First-principles data

Q: What does r2SCAN+rVV10 give for Br6InK2Tl3 (space group No. 12)?
A: The EFG Vzz (K) is -0.063 ×10²¹ V/m², the EFG asymmetry (K) is 0.58, the magnitude of CQ(K) is 0.092 MHz, the maximum potassium nuclear quadrupole resonance (NQR) frequency is 0.049 MHz, the EFG Vzz (In) is 0.40 ×10²¹ V/m² and the EFG asymmetry (In) is 0.43.

Q: What does r2SCAN meta-GGA give for GaSc (space group No. 63)?
A: The EFG Vzz (Sc) is 0.82 ×10²¹ V/m², the EFG asymmetry (Sc) is 0.42, the magnitude of CQ(Sc) is 4.34 MHz, the maximum scandium nuclear quadrupole resonance (NQR) frequency is 0.912 MHz, the EFG Vzz (Ga) is 2.62 ×10²¹ V/m² and the EFG asymmetry (Ga) is 0.83.

Q: What does r2SCAN+U give for Cr4F24NbZr3 (space group No. 6)?
A: The EFG Vzz (Nb) is 11.2 ×10²¹ V/m², the EFG asymmetry (Nb) is 0.32, the magnitude of CQ(Nb) is 86.8 MHz and the maximum niobium nuclear quadrupole resonance (NQR) frequency is 14.3 MHz.

Q: What does r2SCAN meta-GGA give for As2BiP3Y6 (space group No. 12)?
A: The EFG Vzz (Bi) is 8.63 ×10²¹ V/m², the EFG asymmetry (Bi) is 0.32, the magnitude of CQ(Bi) is 88.1 MHz, the maximum bismuth nuclear quadrupole resonance (NQR) frequency is 14.6 MHz, the EFG Vzz (As) is 0.72 ×10²¹ V/m² and the EFG asymmetry (As) is 0.09.

Q: What does r2SCAN meta-GGA give for CaGe2MgRh2 (space group No. 99)?
A: The EFG Vzz (Ca) is -2.57 ×10²¹ V/m², the EFG asymmetry (Ca) is 0.00, the magnitude of CQ(Ca) is 2.54 MHz, the maximum calcium nuclear quadrupole resonance (NQR) frequency is 0.544 MHz, the EFG Vzz (Mg) is -0.55 ×10²¹ V/m² and the EFG asymmetry (Mg) is 0.00.

Q: What does r2SCAN+rVV10 give for BeI4Rb2 (space group No. 11)?
A: The EFG Vzz (Be) is 0.08 ×10²¹ V/m², the EFG asymmetry (Be) is 0.53, the magnitude of CQ(Be) is 0.102 MHz and the maximum beryllium nuclear quadrupole resonance (NQR) frequency is 0.053 MHz.

Q: What does r2SCAN meta-GGA give for AuNb2Ni (space group No. 123)?
A: The EFG Vzz (Nb) is -1.73 ×10²¹ V/m², the magnitude of CQ(Nb) is 13.4 MHz, the maximum niobium nuclear quadrupole resonance (NQR) frequency is 2.17 MHz, the EFG Vzz (Ni) is -2.90 ×10²¹ V/m² and the EFG asymmetry (Ni) is 0.00.

Task: estimate the r2SCAN+rVV10 result for Ba3S2Te (space group No. 164).
Answer: EFG Vzz (Te) 4.85 ×10²¹ V/m², EFG asymmetry (Te) 0.00, EFG Vzz (S) -0.49 ×10²¹ V/m², EFG asymmetry (S) 0.00, magnitude of CQ(S) 0.818 MHz and maximum sulfur nuclear quadrupole resonance (NQR) frequency 0.409 MHz

Q: What does r2SCAN meta-GGA give for In10La2Ni (space group No. 139)?
A: The EFG Vzz (La) is 5.28 ×10²¹ V/m², the EFG asymmetry (La) is 0.00, the magnitude of CQ(La) is 26.3 MHz and the maximum lanthanum nuclear quadrupole resonance (NQR) frequency is 5.64 MHz.

Task: estimate the r2SCAN meta-GGA result for La2S6ScY (space group No. 14).
Answer: EFG Vzz (Sc) 1.33 ×10²¹ V/m², EFG asymmetry (Sc) 0.70, magnitude of CQ(Sc) 7.10 MHz and maximum scandium nuclear quadrupole resonance (NQR) frequency 1.44 MHz

Task: estimate the r2SCAN meta-GGA result for Ac3N8P2Pa (space group No. 164).
Answer: EFG Vzz (Pa) -18.7 ×10²¹ V/m², EFG asymmetry (Pa) 0.00, EFG Vzz (P) -4.33 ×10²¹ V/m² and EFG asymmetry (P) 0.00

Task: estimate the r2SCAN meta-GGA result for Co3PdPt4 (space group No. 65).
Answer: EFG Vzz (Pd) -2.50 ×10²¹ V/m², EFG asymmetry (Pd) 0.53, magnitude of CQ(Pd) 39.8 MHz and maximum palladium nuclear quadrupole resonance (NQR) frequency 11.4 MHz